compound, space group, theory, result
KSb4F13, I-4, r²SCAN, electron Fröhlich coupling constant 9.51; Frohlich coupling strength for holes 19.3; average longitudinal optical (LO) phonon energy 33 meV
triclinic YPSe2S2, "P-1, #2", r2SCAN+rVV10 and r2SCAN, electron Fröhlich coupling constant 2.04; electron polaron binding energy E_p 41 meV; electron-polaron mass m_pol 1.2 m₀; average longitudinal optical (LO) phonon energy 20 meV
Sr2MgMoO6, I4/m, r²SCAN, electron Fröhlich coupling constant 3.17; electron polaron binding energy E_p 229 meV; electron-polaron mass m_pol 2.9 m₀; average longitudinal optical (LO) phonon energy 69 meV
orthorhombic strontium scandate, "Pnma, #62", r²SCAN, electron Fröhlich coupling constant 2.41; electron polaron binding energy E_p 191 meV; electron-polaron mass m_pol 1.5 m₀; Frohlich coupling strength for holes 4.16; stabilisation energy of the hole polaron 341 meV
monoclinic Pb3GeO5, "P21, #4", r²SCAN, electron Fröhlich coupling constant 2.72; electron polaron binding energy E_p 116 meV; electron-polaron mass m_pol 1.6 m₀; Frohlich coupling strength for holes 3.70; stabilisation energy of the hole polaron 161 meV; m* (hole polaron) 4.5 m₀
monoclinic magnesium pyrovanadate, "C2/c, #15", r²SCAN, electron Fröhlich coupling constant 4.57; electron polaron binding energy E_p 412 meV; electron-polaron mass m_pol 17 m₀; Frohlich coupling strength for holes 5.46; average longitudinal optical (LO) phonon energy 85 meV
orthorhombic sodium aurate, "Cmcm, #63", r²SCAN, electron Fröhlich coupling constant 2.36; electron polaron binding energy E_p 100 meV; electron-polaron mass m_pol 1.5 m₀; Frohlich coupling strength for holes 3.40; stabilisation energy of the hole polaron 151 meV; m* (hole polaron) 4.4 m₀
NaBaIrH6, F-43m, r²SCAN, electron Fröhlich coupling constant 3.40; electron polaron binding energy E_p 103 meV; electron-polaron mass m_pol 1.3 m₀; average longitudinal optical (LO) phonon energy 29 meV
rhombohedral Zn4TeSe3, "R3m, #160", r2SCAN+rVV10 and r2SCAN, electron Fröhlich coupling constant 0.331; electron polaron binding energy E_p 9.8 meV; electron-polaron mass m_pol 0.13 m₀; Frohlich coupling strength for holes 0.796; stabilisation energy of the hole polaron 24 meV
tetragonal Cd4BeSe5, "I-4, #82", r2SCAN+rVV10 and r2SCAN, electron Fröhlich coupling constant 0.441; electron polaron binding energy E_p 12 meV; electron-polaron mass m_pol 0.14 m₀; Frohlich coupling strength for holes 1.02; stabilisation energy of the hole polaron 28 meV
orthorhombic ScAlSe3, "Ama2, #40", r2SCAN+rVV10 and r2SCAN, electron Fröhlich coupling constant 1.55; electron polaron binding energy E_p 60 meV; electron-polaron mass m_pol 1.6 m₀; Frohlich coupling strength for holes 1.06; stabilisation energy of the hole polaron 40 meV; m* (hole polaron) 0.67 m₀
monoclinic La2O2(O2), "C2/m, #12", r²SCAN, electron Fröhlich coupling constant 3.51; electron polaron binding energy E_p 221 meV
tetragonal In3AlSb4, "I-42m, #121", r2SCAN+rVV10 and r2SCAN, electron Fröhlich coupling constant 0.046; electron polaron binding energy E_p 1.1 meV; electron-polaron mass m_pol 0.038 m₀; Frohlich coupling strength for holes 0.122; stabilisation energy of the hole polaron 2.8 meV; average longitudinal optical (LO) phonon energy 23 meV
Sr4N2S, Cmcm, r²SCAN, electron Fröhlich coupling constant 1.45; electron polaron binding energy E_p 55 meV; electron-polaron mass m_pol 0.42 m₀; Frohlich coupling strength for holes 2.97; stabilisation energy of the hole polaron 115 meV; m* (hole polaron) 2.8 m₀
tetragonal KCuO, "I4/mmm, #139", r²SCAN, electron Fröhlich coupling constant 2.11; electron polaron binding energy E_p 62 meV; electron-polaron mass m_pol 0.93 m₀; Frohlich coupling strength for holes 6.19; average longitudinal optical (LO) phonon energy 28 meV
rhombohedral BaBi2SnS6, "R3, #146", r2SCAN+rVV10 and r2SCAN, electron Fröhlich coupling constant 1.80; electron polaron binding energy E_p 54 meV; electron-polaron mass m_pol 1.4 m₀; Frohlich coupling strength for holes 1.25; stabilisation energy of the hole polaron 37 meV; m* (hole polaron) 0.61 m₀